DFT results

compound & symmetry & case & functional & work of adhesion to Ag(001) by r2SCAN [J/m²] & wetting ratio with Ag(001) by r2SCAN & energy of the interface with Ag(001) by r2SCAN [J/m²] \\
\hline
Ti3GeO8 & P2/m & partner: Ag(001) & r²SCAN & 0.41 & 0.21 & 1.29 \\